Simulation summary

- GdVB₄ in No. 65: DFT-r2SCAN unit cell volume (Z = 4) 243.8 Å³
- AlB2-type ScB₂ in No. 191: rVV10 volume of the conventional unit cell 30.24 Å³, number of formula units Z 1, volume per atom 10.08 Å³